According to SCAN, Sr4V2O4(Se2O5)(SeO3)4 (Fdd2) has a volume of the unit cell (264 atoms) of 3905 Å³ and a volume per atom of 14.79 Å³.